| formula | symmetry | method | α<sub>c</sub> (300 K, MLIP) [×10⁻⁶ K⁻¹] | expt. |
|---|---|---|---|---|
| 3C-GaP | - | a learned potential, quasi-harmonic to first order, on a structure that the potential relaxed and DFT didn't | 4.6 | linear thermal expansion coefficient 4.7 10⁻⁶/K (cubic, single crystal, 300 K) |
| AgZn<sub>2</sub>GaSe<sub>4</sub> | I-42m, tetragonal | a learned potential, quasi-harmonic to first order, on a structure that the potential relaxed and DFT didn't | 2.7 | - |